Ba2Ge (#62), (001) surface, Ba termination above Ge, from the bulk band edges; DFT-r2SCAN; valence band maximum below the vacuum level: 1.9 eV
HfO1.11N0.6 glass; r2SCAN with HSE06's shift (remark: a learned potential made the glass); calculated Tauc gap energy ET: 3.57 eV; optical constant n at 633 nm: 2.374
Rh2In5 (#12); DFT-r2SCAN; G: 33 GPa; Young's modulus (Y): 90 GPa
BaMoRuP2 (I-4m2); DFT-r2SCAN; Mo quadrupolar coupling constant CQ (absolute value): 5.34 MHz; highest Mo NQR frequency: 1.60 MHz; principal component of the electric field gradient at the ruthenium site: 7.44 ×10²¹ V/m²; Ru-site field-gradient asymmetry parameter: 0.00; Ru quadrupolar coupling constant CQ (absolute value): 82.8 MHz; highest Ru NQR frequency: 24.8 MHz
NaPdTeO6 (#163); DFT-r2SCAN; principal component of the electric field gradient at the sodium site: -0.42 ×10²¹ V/m²; Na-site field-gradient asymmetry parameter: 0.00; Na quadrupolar coupling constant CQ (absolute value): 1.05 MHz; highest Na NQR frequency: 0.527 MHz; principal component of the electric field gradient at the tellurium site: 6.37 ×10²¹ V/m²; Te-site field-gradient asymmetry parameter: 0.00
tetragonal Ba3In2O6(001) on cubic Cu2O(110); r2SCAN+rVV10; shortest interfacial contact distance: 1.78 Å
Ca2Ga3Al (Cm); PET-OMAD-S (machine-learned potential); bulk modulus B0: 51 GPa
BaRh2Sn2 (I4/mmm); DFT-r2SCAN; ρ (I ∥ a) at 300 K: 34 uOhm cm; c-axis resistivity at 300 K: 15 uOhm cm
BaCaIn2AsP (#12); evGW0@r2SCAN; calculated Eg^dir: 0.646 eV
Na2CeSbSe4 (#10); r2SCAN+rVV10; local magnetic moment on Ce: 1.01 μ_B
SrRhP (#198); DFT-r2SCAN; bare intraband plasma frequency ħω_p: 2.42 eV; lowest plasmon excitation energy: 13.93 eV; opaque-surface solar absorptance α_sol: 49 %; daylight transmittance of a 10 nm film: 28 %; average imaginary part of the interband relative permittivity (800–2500 nm): 27
Zr3Pd4Sb4 (#121); DFT-r2SCAN; maximum e33 over all directions: 0.09 C/m2; maximum longitudinal piezoelectric strain constant: 0.8 pC/N; maximum shear piezoelectric charge constant: 1.5 pC/N; absolute value of the hydrostatic piezoelectric modulus dh: 0.0 pC/N; largest longitudinal piezoelectric voltage constant: 4.7 mV m/N; largest squared electromechanical coupling coefficient for thickness vibration: 0.0 %
CsRbPdSe2 (Imm2); r2SCAN+rVV10; b-axis hole mass mh,b: 0.95 m_e; hole effective mass along [100]: 1.1 m_e; c-axis hole mass mh,c: 3.2 m_e
Na3MgHP2O8 (P-1), holes; HSE06 with spin–orbit coupling; Seebeck coefficient (1e+18 cm⁻³ doping, 300 K): 699 μV/K; Seebeck coefficient (1e+19 cm⁻³ doping, 300 K): 501 μV/K; Seebeck coefficient (1e+20 cm⁻³ doping, 300 K): 305 μV/K; Seebeck coefficient (1e+21 cm⁻³ doping, 300 K): 125 μV/K
Ba3Ga4O9 (R-3m); DD-r2SCANH; calculated VBM–CBM gap: 4.8 eV
LaScRhSi2 (#119); DFT-r2SCAN; Re(ε) at 633 nm: 12; ε″(633 nm): 24
V3CuN (#221), on the lattice of Co3CuN; DFT-HSE06; calculated VBM–CBM gap: 0.0 eV
Y2Mg2Ru (#139); DFT-r2SCAN; ε2 at 0.5 eV excluding the intraband (Drude) term: 24; ε2 at 0.75 eV excluding the intraband (Drude) term: 22; ε2 at 1 eV excluding the intraband (Drude) term: 32; ε2 at 1.25 eV excluding the intraband (Drude) term: 34; ε2 at 1.5 eV excluding the intraband (Drude) term: 28; ε2 at 2 eV excluding the intraband (Drude) term: 19
LaTbS3 (#62); DFT-r2SCAN (remark: 4f levels left out); distance to the convex hull: 1 meV atom⁻¹; ρ_calc: 5.55 g/cc
Nb4Mo3Rh (#47), Hf(Nb) (next to 4 Mo and 4 Rh), 1 in 16; rev-vdW-DF2 (remark: doubtful: it includes the strain energy of another functional's geometry); substitution energy E_sub: -0.6 eV
LaAsO4 (I41/amd); r2SCAN+rVV10; net spin moment: 0.0 μB/atom
MgTe (#136), neutral Cu(i), 32-atom cell, Mg-rich; DFT-r2SCAN; E_f: 2.5 eV
wurtz-stannite Cu2HgSiS4; DFT-HSE06; calculated VBM–CBM gap: 1.6 eV
BaLaAgSeS2 (#63), p-type transport; r2SCAN with spin–orbit coupling; peak relaxation-time-normalized power factor at 300 K: 7.2 ×10¹⁰ W/(m K² s); peak relaxation-time-normalized power factor at 600 K: 18 ×10¹⁰ W/(m K² s); peak relaxation-time-normalized power factor at 900 K: 27 ×10¹⁰ W/(m K² s)